Calculated properties

* amorphous Nb70Si22Ta8 oxide: r2SCAN+rVV10 (remark: a learned potential made the glass; the cells have voids) site-averaged Nb Born charge 6.12 e, site-averaged O Born charge -2.38 e, site-averaged Si Born charge 4.05 e, site-averaged Ta Born charge 6.16 e
* Na3Tm2InSe6 [C2/m], Na vacancy, site 4g at 0 0.33 0: r2SCAN+rVV10 with HSE06 band edges (remark: further charges may be stable; 4f levels left out) (-/0) acceptor level above the valence band 0.26 eV, (-/0) acceptor level below the conduction band 1.94 eV
* a-Ta0.65Al0.27Hf0.08Ox: r2SCAN+rVV10 (remark: a learned potential made the glass) amorphous limit of thermal conductivity (Cahill–Pohl) at 300 K 0.83 W/(m·K), high-temperature k_min from the Cahill model 0.91 W/(m·K), longitudinal sound velocity vl 4.38 km s⁻¹, shear wave speed 2.41 km s⁻¹
* AlCa2Cu2 [No. 15]: r²SCAN real part of the dielectric function at 633 nm -12, imaginary permittivity ε″ at 633 nm 12
* Cl6In2LaNa [No. 146]: r2SCAN+rVV10 E(VB) − E(VB−1) 0.01 eV
* Al3CuO6 [No. 5]: r2SCAN+U atomic volume 8.8 Å³ per atom
* Cu2Ir2Zn5 [No. 2]: r²SCAN orbital-resolved DOS at EF for Ir 5d (eV⁻¹ per Ir atom) 0.38, orbital-resolved DOS at EF for Cu 3d (eV⁻¹ per Cu atom) 0.085, orbital-resolved DOS at EF for Zn 3d (eV⁻¹ per Zn atom) 0.010
* Sr2Ge2Bi [P4/mbm]: r2SCAN+rVV10 rigidity modulus 29.0 GPa, tensile modulus 72.1 GPa, Poisson's coefficient ν 0.24, ρ 6.19 g/cm³, inverse volume compressibility 46.8 GPa, universal anisotropy index (5G_V/GR + KV/KR − 6) 0.13
* KNpO5Sr2 [No. 71]: r²SCAN Np–O nearest-neighbor distance 2.12 Å, Sr–O nearest-neighbor distance 2.42 Å, K–O nearest-neighbor distance 3.12 Å
* C4H10BN3 [No. 14]: r2SCAN+rVV10 shifted to the HSE06 gap direct absorption onset at α = 1 μm⁻¹ 6.21 eV, calculated absorption onset energy minus bandgap 0.09 eV, direct absorption onset at α = 10 μm⁻¹ 6.28 eV, α_dir(589 nm) 0.00 per μm, theoretical maximum power conversion efficiency of a 0.5 μm thick solar cell from direct absorption 0.0 %
* ordered Ga0.75Al0.25P [No. 215], O-on-P substitution (O(P)): HSE06 peak photon energy emitted if hole capture by the 0 charge state is radiative 1.02 eV
* AsAuTe [No. 29], p-type transport: HSE06 + SOC thermopower S with 1e+18 carriers/cm³ at 300 K 530 μV/K, thermopower S with 1e+19 carriers/cm³ at 300 K 336 μV/K, thermopower S with 1e+20 carriers/cm³ at 300 K 163 μV/K, thermopower S with 1e+21 carriers/cm³ at 300 K 48 μV/K
* a-HfO2 with a crystalline Ti3VN4 metal gate, interfacial oxygen 2 nm⁻²: r²SCAN (remark: a learned potential made the glass) work function Φ of the detached electrode 4.541 eV, unrelaxed work of adhesion 3.063 J/m2
* NbRhSn half-Heusler: r²SCAN (remark: signs depend on the cell's orientation) ionic part of the EO coefficient r41 -0.95 pm/V
* Ni2Ir3Zn3 [P4/mmm]: GGA-PBEsol atomic volume 12.7 Å³ per atom
* HgO6PtTe [No. 163]: r2SCAN shifted to the HSE06 gap static refractive index n(0) 2.31, clamped-ion dielectric permittivity ε(∞) 5.33, index of refraction n for 589 nm light 2.43, zero-frequency electronic birefringence Δn(0) 0.180, 589 nm birefringence 0.216, direct absorption onset at α = 1 μm⁻¹ 2.86 eV
* HfN2O4Y2Zr [No. 5], on the lattice of La2HfZrN2O4: DD-RSH-CAM+SOC calculated minimum direct band gap 4.516 eV
* MgPt3Sb4Sr2 [No. 115]: r²SCAN CIELAB lightness L* 67, a* (CIELAB colour) 0.00, CIELAB yellow-blue coordinate b* -1, chroma in the CIE L*a*b* colour space 1
* ordered Mg0.75Zn0.25O [No. 123], at 600 K: r²SCAN heat-carrier mean free path (median) 27 nm, median velocity of the phonons responsible for heat conduction 4.9 km s⁻¹, thermal-conductivity-weighted median phonon lifetime 4.3 ps
* AgB2CuF8 [No. 164]: r²SCAN B–F nearest-neighbor distance 1.39 Å, Cu–F nearest-neighbor distance 2.23 Å, Ag–F nearest-neighbor distance 2.55 Å
* rhombohedral NiS(11-20)/fcc Cu(111) interface: r2SCAN+rVV10 ideal work of separation 2.08 J/m2, shortest film–substrate distance 2.29 Å
* Cl5Cs2OOs [No. 107]: r2SCAN+rVV10 average electron effective mass 20.00 m_e
* rock salt AlN: MN12-SX calculated bandgap 6.70 eV [lab value: AlN (hexagonal): band gap = 6.2 eV (300 K, direct)]
* ErMn2O5 [No. 55], at 600 K: r2SCAN+U cubic force at classical thermal amplitudes (% of harmonic) 19, percentage share of four-phonon interactions in the scattering of heat-conducting phonons 8, percentage contribution of tunneling to thermal conductivity 14
* Ge4La2PtZn3 [No. 115]: r²SCAN CIELAB lightness L* 81, a* (CIELAB colour) 0.00, CIELAB yellow-blue coordinate b* 2, chroma in the CIE L*a*b* colour space 2
* CdMn2O4 [No. 74]: HSE03 average electron effective mass 0.59 m_e
* SrY2Mg3 [P4/mmm]: r²SCAN orbital-resolved DOS at EF for Sr 4d (eV⁻¹ per Sr atom) 0.83, orbital-resolved DOS at EF for Y 4d (eV⁻¹ per Y atom) 1.40
* As2CaP [No. 2]: r²SCAN rigidity modulus 30 GPa, tensile modulus 74 GPa
* Al2As5BGa2 [No. 160], +1.5% biaxial strain in the (10-10) plane: GGA-PBEsol lowest zone-center optical phonon frequency (negative if imaginary) 44.21 cm^-1
* GaN3Sc2 [No. 12]: r²SCAN lattice parameter a 10.36 Å, lattice parameter b 3.131 Å, c-axis length 8.830 Å, ρ 5.186 g/cm³, ⟨dNN⟩ 2.163 Å, lattice angle β of the conventional cell 115.6 deg
* GeS3Si [No. 14]: r2SCAN+rVV10 square root of the a-axis mean-square displacement of Ge at 298 K 0.143 Å, rms displacement of Ge along the b axis at 298 K 0.146 Å, rms displacement of Ge along c at 298 K 0.131 Å, square root of the a-axis mean-square displacement of Si at 298 K 0.110 Å, rms displacement of Si along the b axis at 298 K 0.121 Å, rms displacement of Si along c at 298 K 0.088 Å
* MoTe2 monolayer supported on ZrSiSe: r2SCAN+rVV10 rigid work of separation 0.301 J/m2, equilibrium interlayer distance deq 3.581 Å, contact work function 4.880 eV, VL shift on addition of the two-dimensional layer -0.026 eV